DFT results

barium nickel copper arsenide BaNiCuAs2 in #119
functional: r²SCAN
remark: metallic, and in good metals electrons carry most of the heat
B/G: 2.06
compressional wave velocity: 4.01 km/s
transverse elastic wave velocity vt: 2.18 km/s
Debye sound velocity vD: 2.43 km/s
Debye temperature TD: 265 K
minimum lattice thermal conductivity: 0.62 W/m·K

titanium oxide Ti7O13 in #2
functional: r2SCAN+U
pressure dependence ∂νi/∂P of the highest-frequency vibration: 4.3 cm-1/GPa
mode gamma of the highest-energy phonon: 1.04
lowest mode gamma of vibrations at 50 cm-1 or higher: -1.1
bulk modulus of elasticity: 194 GPa